Computed values

MgTe in P42/mnm by mBEEF => volume of the unit cell 281.8 Å³, number of atoms in the cell 8, volume per atom 35.22 Å³
ordered Sc0.5Al0.5N in P-4m2 by MACE-MPA-0 (machine-learned potential) => volume of the unit cell 50.05 Å³, number of atoms in the cell 4, volume per atom 12.51 Å³
InPo in R3m by r²SCAN+rVV10 => volume of the unit cell (hexagonal axes) 455.4 Å³, number of formula units Z 6
Ca4PBr5 in C2/m by GGA-PBEsol => volume of the unit cell (20 atoms) 593.9 Å³
Bi2MgO4 in P42/mbc by r²SCAN => volume of the unit cell 451.6 Å³, number of atoms in the cell 28, volume per atom 16.13 Å³
delafossite YCuO2 in R-3m by GGA-PBEsol => volume of the unit cell (hexagonal axes) 180.8 Å³, number of atoms in the cell 12
TlAs4F13 in I-4 by r²SCAN => volume of the unit cell 581.0 Å³, number of atoms in the cell 36, volume per atom 16.14 Å³
CsRbSCl6 in P42/mmc by WC => volume of the unit cell (Z = 2) 496.5 Å³
Cu4C4N4SeS3 in R3m by HSE => volume of the unit cell (hexagonal axes, 48 atoms) 890.5 Å³, volume per atom 18.55 Å³
CuSc4N3 in P63/mmc by r²SCAN => volume of the unit cell (16 atoms) 209.6 Å³
Ga6Se5S in Cm by LDA => volume of the unit cell 556.0 Å³, number of formula units Z 2
Sr2PCl in R-3m by PET-OMat-S (machine-learned potential) => volume of the unit cell (hexagonal axes, 12 atoms) 367.1 Å³